Simulation summary

Within r²SCAN, monoclinic Y$_{5}$Te [Cm, #8] is found to have a volume of 32.3 Å³ per atom.
Within r²SCAN, orthorhombic Sr$_{2}$PtGe$_{3}$ [Pmm2, #25] (remark: metallic, and in good metals electrons carry most of the heat) is found to have a bulk over shear modulus of 1.80, a longitudinal sound speed of 4.02 km/s, a transverse sound speed of 2.27 km/s, a mean sound speed of 2.53 km/s, a Debye temperature of 258 K and a minimum lattice thermal conductivity of 0.56 W/(m K).
triclinic Ag$_{2}$CdZn$_{3}$Ga$_{2}$S$_{8}$ [P1, #1] was studied in r²SCAN, where its band gap's slope at 300 K (by thermal expansion) equals -0.07 meV/K, its band gap's zero point shift (by thermal expansion) equals -20 meV and its band gap's shift at 300 K (by thermal expansion) equals -31 meV.
The (11-21) surface of La2Zn6Ge3 [P-62m] (ending in 4 Zn over Zn) was studied in r²SCAN, where its work function equals 3.71 eV.